formula	space group	system	method	median free path (heat carriers) [nm]	median speed (heat carriers) [km/s]	median lifetime (heat carriers) [ps]
O3-sodium chromite	R-3m, no. 166	at 600 kelvin	r²SCAN+U	10	4.1	2.4
ε-vanadium oxyphosphate	Cc, no. 9	at 300 kelvin	DFT-r2SCAN	23	3.3	6.1
VRbCl3	P6_3/mmc, no. 194	at 300 kelvin	r²SCAN+U+rVV10	2.5	1.8	1.6
CuNb2O6 (copper niobate)	Pbcn, no. 60	at 300 kelvin	DFT-r2SCAN	21	3.0	6.6
CuRu2(P2O7)2	P-1	at 300 K	DFT-r2SCAN	23	3.0	8.0
Ca3IrO6	P21/c	at 600 K	DFT-r2SCAN	12	3.1	2.8
EuHBr (europium hydride bromide)	P4/nmm, no. 129	at 300 kelvin	DFT-r2SCAN	12	1.6	7.5
MnBaO2Br	Cmcm, no. 63	at 600 kelvin	r²SCAN+U	5.1	2.5	1.5
monoclinic iron orthoniobate	P2/c, no. 13	at 600 kelvin	r²SCAN+U	9.8	3.4	2.6
ordered ZnGe0.5Si0.5N2	I-42m, no. 121	at 300 kelvin	DFT-r2SCAN	300	4.4	72
Al2GeSe	I-42d	at 300 K	DFT-r2SCAN	230	2.9	78
CaCu2O3	Pmmn	at 300 K	DFT-r2SCAN	17	2.8	6.9
Mg3V2O8 (magnesium orthovanadate)	Cmce, no. 64	at 600 kelvin	DFT-r2SCAN	18	4.2	4.2
Sn2Ru3Ta2	R3m, no. 160	at 300 kelvin	DFT-r2SCAN	53	2.6	17
Bi2PrO4Cl	P4/mmm, no. 123	at 300 kelvin	DFT-r2SCAN	23	2.2	11
Ni3Mg5O8	R-3m, no. 166	at 300 kelvin	r²SCAN+U	82	4.8	17
Bi4Mg5Ba	P-3m1, no. 164	at 300 kelvin	r²SCAN+rVV10	8.7	1.4	6.6
CrIn3O6	R-3, no. 148	at 300 kelvin	r²SCAN+U	160	3.2	38
2H-tungsten diselenide	-	at 600 kelvin	r²SCAN+rVV10	68	2.6	23
SnCrKS4	Pm, no. 6	at 600 kelvin	DFT-r2SCAN	13	3.0	4.3
SnIn2CaO6	R3, no. 146	at 300 kelvin	DFT-r2SCAN	93	3.1	23
rutile-type vanadium(II) fluoride	-	at 600 kelvin	r²SCAN+U	9.0	2.9	2.6
PdCoAgO4	Imma, no. 74	at 300 kelvin	r²SCAN+U	19	2.5	9.5
BeMgSe2	I-42d, no. 122	at 300 kelvin	DFT-r2SCAN	120	2.7	41
WSc2O6	P4_2/mnm, no. 136	at 600 kelvin	DFT-r2SCAN	21	3.4	4.6
CrVO4-type VPO4	Cmcm	at 300 K	r²SCAN+U	46	4.0	10
HfMn2Se6	C2/m, no. 12	at 600 kelvin	r²SCAN+rVV10	29	1.9	13
SrK2P4O12	I-4, no. 82	at 600 kelvin	DFT-r2SCAN	4.1	2.6	1.4
orthoferrite TbFeO3	-	at 600 kelvin	r²SCAN+U	20	2.9	6.8
Ba2ZrSnO6	Fm-3m	at 600 K	DFT-r2SCAN	5.3	3.3	2.4
Y7GdO12	I2_12_12_1, no. 24	at 300 kelvin	DFT-r2SCAN	140	3.3	36
In6TeO12	R-3	at 300 K	DFT-r2SCAN	69	3.1	19